Formula, Space group, System, Theory, Remark, Result
AuI5, C2/c, -, r2SCAN+rVV10, -, ⟨V_Bader⟩(Au) 24.4 Å³; ⟨V_Bader⟩(I) 41.8 Å³
Ag2NiMnO4, P2/m, -, r2SCAN+U, -, saturation magnetization 0.00 T; ferromagnetic stabilization energy relative to the lowest competing magnetic order -24 meV per magnetic atom
Al4CO4, Cmc21, "Al on C's site, in the growth that favours it most", r2SCAN with HSE06 band edges, further charges may be stable, formation energy for EF in the middle of the band gap 5.97 eV
Zn(IO3)(OH), Cc, -, r2SCAN and r2SCAN+rVV10, -, max. EO coefficient rij 5.86 pm/V; maximum n³r 34.9 pm/V; largest electro-optic n³r normalised to the permittivity along the field 4.50 pm/V
Rb3HIBr, C2/m, -, r2SCAN+rVV10, -, size of the I NMR quadrupolar coupling CQ 26.3 MHz; highest nuclear quadrupole resonance frequency of iodine 7.87 MHz; Vzz(Br) -1.41 ×10²¹ V/m²; asymmetry parameter of the electric field gradient at Br 0.95; size of the Br NMR quadrupolar coupling CQ 10.5 MHz; highest nuclear quadrupole resonance frequency of bromine 6.00 MHz
InAl2GaBAs5, Cm, -, r2SCAN, -, ΔEf -0.33 eV atom⁻¹
Ag3PTe4, Pmn21, -, HSE06 + spin-orbit coupling, -, "S (undoped, 600 K) -3 uV/K; S (undoped, 900 K) 31 uV/K"
AgIn2F7, R-3m, -, r2SCAN, doubtful, harmonic mean of the directional hole effective masses 6.182 m_e
TaW6, -, "(10-10) film, about 10 Å thick ({541} on the underlying cubic axes), with Re for the outermost W", optB88-vdW, -, calculated electronic band gap 0.00 eV
MgNbMoO6, P42nm, -, r2SCAN+U shifted to the HSE06 gap, -, "calculated absorption onset relative to the band gap 0.30 eV; direct absorption onset at α = 10 μm⁻¹ 3.24 eV; linear absorption coefficient (direct transitions, 589 nm) 2.6 per μm; photovoltaic efficiency limit of a 0.5 μm film from direct optical transitions 18.2 %"
C10H9NO4, P-1, -, r2SCAN+rVV10 shifted to the HSE06 gap, -, "real part of the refractive index at 589 nm with the electric field 17° off the a axis 1.57; refractive index (589 nm, 41° from c) 1.92; principal refractive index at 589 nm (49° from b) 2.41"
SrZn2, P6/mmm, -, r2SCAN, -, volume-normalized absorption cross section of a small nanosphere in water (400–700 nm) 43 μm²/μm³; volume-normalized absorption cross section of a small nanosphere in water (700–1350 nm) 5.5 μm²/μm³
rhombohedral RbHoSe2(0001) with a rhombohedral BiI3(0001) overlayer, -, -, r2SCAN+rVV10 with HSE06 band edges, 4f levels left out, valence band offset of BiI3 with respect to RbHoSe2 -2.78 eV; conduction band offset of BiI3 with respect to RbHoSe2 -3.35 eV
BiTe, P-3m1, -, r2SCAN+rVV10, "only rough, in a semimetal", "plasma frequency anisotropy ωp,mid/ωp,max along the principal axes 1"
SrCaBe2O4, P21, -, r2SCAN+rVV10, -, calculated density 4.00 g/cm³; atomisation energy per atom 5.96 eV atom⁻¹
K8At5Br3, R-3m, "Br-site vacancy, in the growth that favours it most", r2SCAN+rVV10 with HSE06 band edges, further charges may be stable, formation energy for EF in the middle of the band gap -0.67 eV
BSb, F-43m, -, revPBE+D3, -, ΔEf 0.34 eV atom⁻¹
Rb3Cu2NiCl9, P-3m1, -, r2SCAN+U, -, ωp 1.37 eV; root-mean-square Fermi velocity 3.11 ×10⁵ m/s; product of resistivity and mean free path 84.7 ×10⁻¹⁶ Ω m²; lowest Drude plasma frequency 1.31 eV; plasma frequency along the direction where it is highest 1.40 eV; ρλ along the most favorable axis 83.4 ×10⁻¹⁶ Ω m²
Ag3Zn, I4/mmm, -, r2SCAN, -, calculated density 9.805 g/cm³; mean nearest-neighbor separation 2.853 Å; lattice constant a 4.047 Å; unit cell dimension c 8.044 Å; average distance from the Ag site to its 12 nearest neighbors 2.856 Å
BaHfSe3, P63/mmc, -, r2SCAN+rVV10, -, 5p orbital population per Ba atom (occupied states) 6.0; occupied Ba 5p band center relative to the Fermi level -13.59 eV; 5d orbital population per Hf atom (occupied states) 2.8; 4p orbital population per Se atom (occupied states) 4.8; occupied Se 4p band center relative to the Fermi level -2.53 eV
film of Bi(0001) on WB(112), -, -, r2SCAN+rVV10, -, interfacial cleavage energy 1.06 J m⁻²; equilibrium contact angle 0 °; interfacial separation 2.43 Å
Ba2MgPt4Zn3, P-4m2, -, r2SCAN, -, volume-normalized absorption cross section of a small nanosphere in water (400–700 nm) 22 μm²/μm³; volume-normalized absorption cross section of a small nanosphere in water (700–1350 nm) 5.9 μm²/μm³
Cd4BeSe5, I-4, In on Cd's site, HSE06, -, (+/0) level relative to the valence band maximum 1.95 eV; (+/0) level's depth below the conduction band minimum 0.02 eV
LaMgRhIn3, Pmma, -, r2SCAN, -, bulk modulus 75 GPa